DFT results

TaRuIrCu (Pmmm) by SOGGA => unit-cell volume 55.52 Å³, number of atoms in the cell 4
orthorhombic CoNiCu3 (Imm2, #44) by EAM (force field) => unit-cell volume 115.0 Å³, number of atoms in the cell 10, volume per atom 11.50 Å³
Mo2GaB (P63/mmc) by r²SCAN => cell volume 108.2 Å³, number of atoms in the cell 8
tetragonal platinum dibismuthide (PtBi2) (I4/mmm, #139) by PET-MAD-S 1.6 (machine-learned potential) => unit cell volume 154.0 Å³, number of atoms in the cell 6
monoclinic CsCrP2S7 (C2, #5) by r²SCAN => unit-cell volume (Z = 2) 575.3 Å³
Mg2Ni3Si Laves phase by HSE06 => unit cell volume (hexagonal axes) 234.1 Å³, number of formula units Z 3
monoclinic FePtNi (C2, #5) by SevenNet-0 (machine-learned potential) => unit cell volume 153.7 Å³, number of formula units Z 4, volume per atom 12.81 Å³
Cs3SnF5 (Cm) by r2SCAN+rVV10 => unit-cell volume (18 atoms) 443.0 Å³
cubic LaYGaZn (F-43m, #216) by r2SCAN+D3(BJ) => cell volume V 388.8 Å³, number of formula units Z 4
tetragonal Nb2MoWSe10 (P-4m2, #115) by PET-OMAD-S (machine-learned potential) => volume of the conventional unit cell 391.3 Å³, number of formula units Z 1, volume per atom 27.95 Å³
rhombohedral LiPaO3 (R-3c, #167) by r²SCAN => conventional cell volume (hexagonal axes, Z = 6) 396.6 Å³
1T-tantalum(IV) selenide by vdW-DF3-opt2 => volume of the conventional unit cell (Z = 1) 64.74 Å³, volume per atom 21.58 Å³
triclinic C20H24Cd2Cl4N2O4 (P-1, #2) by r2SCAN+rVV10 => volume of the conventional unit cell 603.7 Å³, number of formula units Z 1
tetragonal K2Na8O5 (I4/mmm, #139) by PBE => volume of the unit cell 466.5 Å³, number of atoms in the cell 30
orthorhombic Nd3Zn4Si4 (Immm, #71) by r²SCAN => cell volume 428.8 Å³, number of atoms in the cell 22
hexagonal Zr6NiGa2 (P-62m, #189) by r²SCAN => volume of the unit cell 179.5 Å³, number of formula units Z 1
Sr4CaCl10 (I4/m) by r2SCAN+rVV10 => volume of the conventional unit cell 819.6 Å³, number of atoms in the cell 30
monoclinic hafnium(IV) oxide (P2_1/c, #14) by PBE => unit cell volume 142.0 Å³, number of atoms in the cell 12
rocksalt cadmium monoxide by PBEsol => conventional cell volume 104.3 Å³, number of atoms in the cell 8, volume per atom 13.04 Å³
rhombohedral HgB2SnO6 (R-3, #148) by HSE06 => unit-cell volume (hexagonal axes, Z = 3) 332.6 Å³
trigonal Hg3Se2Te (P31m, #157) by PBEsol => unit-cell volume (Z = 2) 370.2 Å³
trigonal CaIr3 (P3m1, #156) by r²SCAN => unit-cell volume 1364 Å³, number of formula units Z 20, volume per atom 17.05 Å³
monoclinic Cd5Zn3S8 (Cm, #8) by PBE => conventional cell volume (32 atoms) 759.0 Å³
hexagonal Sr7Au3 (P6_3mc, #186) by r²SCAN => unit cell volume 770.6 Å³, number of atoms in the cell 20, volume per atom 38.53 Å³
LaRhGeO (P4/nmm) by r²SCAN => conventional cell volume (8 atoms) 148.1 Å³
tetragonal Ni2Sn (P4/nmm, #129) by LDA => unit cell volume 81.43 Å³, number of atoms in the cell 6
Si3C2Ge (I-4m2) by PBE => unit cell volume 160.6 Å³, number of formula units Z 2
K3Li2Ti2F11 (Pmma) by r2SCAN+U => unit cell volume 918.7 Å³, number of atoms in the cell 72, volume per atom 12.76 Å³
monoclinic Hf3Zr5C2N2 (C2, #5) by r²SCAN => cell volume V 397.4 Å³, number of atoms in the cell 24, volume per atom 16.56 Å³
full-Heusler Rh2MnGe by MACE-MPA-0 (a learned potential that was trained on PBE), at its own relaxed structure and not DFT's => unit-cell volume 225.4 Å³, number of atoms in the cell 16
Li3Ir2Al4 (P-3m1) by r²SCAN => cell volume V (Z = 1) 124.1 Å³, volume per atom 13.79 Å³
orthorhombic ScTaGe (Pnma, #62) by r²SCAN => cell volume V 224.6 Å³, number of atoms in the cell 12